Simulation summary

r2SCAN+rVV10 run on ZrTa2NbN4 (P2/m) finished: unit cell volume = 87.72 Å³, number of atoms in the cell = 8
r²SCAN run on Ba4GaO8Sb (Cmmm) finished: unit cell volume = 442.4 Å³, number of formula units Z = 2
PBEsol run on Mg3S4Sn (P4/mmm) finished: unit cell volume (8 atoms) = 154.4 Å³
r²SCAN run on scandium orthotantalate (ScTaO4) (Pmn2_1) finished: unit-cell volume (12 atoms) = 233.6 Å³, volume per atom = 19.47 Å³
r2SCAN+D3(BJ) run on BaSSe (P2_1/m) finished: unit cell volume = 181.1 Å³, number of formula units Z = 2
SevenNet-0+D3(BJ) (machine-learned potential) run on NbO6ScSr2 (R-3) finished: volume of the conventional unit cell (hexagonal axes, 30 atoms) = 398.2 Å³
GFN1-xTB (tight binding) run on AlP (P42/mnm) finished: unit cell volume (8 atoms) = 180.1 Å³, volume per atom = 22.52 Å³
HSE06 run on B3CrMn2O9 (C2/c) finished: conventional cell volume (60 atoms) = 534.0 Å³, volume per atom = 8.900 Å³
HSE06 run on Ca2O6SbY (R-3) finished: cell volume V (hexagonal axes) = 400.2 Å³, number of atoms in the cell = 30
PET-OMAD-S (machine-learned potential) run on In4BPAs4 (I4mm) finished: unit cell volume (20 atoms) = 420.9 Å³
PET-MAD-S 1.6 (machine-learned potential) run on Ag2ScY (P4/mmm) finished: unit cell volume (Z = 1) = 87.85 Å³
PBEsol run on Al4Ir5Zn (P4/mmm) finished: unit cell volume = 133.4 Å³, number of atoms in the cell = 10, volume per atom = 13.34 Å³
r2SCAN0 run on Sr3CaO4 (Pm-3m) finished: unit-cell volume = 129.8 Å³, number of atoms in the cell = 8
r²SCAN run on Cu2SSiTe3Zn (P1) finished: unit-cell volume (Z = 1) = 193.4 Å³
r²SCAN run on Co5Pt2RhV4 (Cm) finished: cell volume V = 291.6 Å³, number of atoms in the cell = 24, volume per atom = 12.15 Å³
BLYP run on Cs3Li3P2 (R-3m) finished: conventional cell volume (hexagonal axes) = 836.1 Å³, number of formula units Z = 3
r2SCAN+rVV10 run on germanium (Ge) (R-3m) finished: conventional cell volume (hexagonal axes) = 274.4 Å³, number of atoms in the cell = 12, volume per atom = 22.87 Å³
r²SCAN run on cadmium pyroborate (Cd2B2O5) (P-1) finished: unit cell volume = 210.8 Å³, number of atoms in the cell = 18
PBEsol run on 3R-copper indium oxide finished: unit cell volume (hexagonal axes) = 164.2 Å³, number of formula units Z = 3
r²SCAN run on Ba3O9TcY2 (P-3m1) finished: volume of the unit cell (15 atoms) = 230.7 Å³, volume per atom = 15.38 Å³
r²SCAN run on KNi5Cu3 (P63/mmc) finished: cell volume V = 270.4 Å³, number of formula units Z = 2, volume per atom = 15.02 Å³
r²SCAN run on hafnium zirconate (HfZrO4) (Cmmm) finished: unit cell volume (12 atoms) = 151.7 Å³
PBEsol run on zinc(II) sulfide (ZnS) (I4/m) finished: cell volume V = 367.7 Å³, number of atoms in the cell = 16
PBEsol run on HfAu5Zn4 (P4/mmm) finished: unit cell volume = 159.8 Å³, number of formula units Z = 1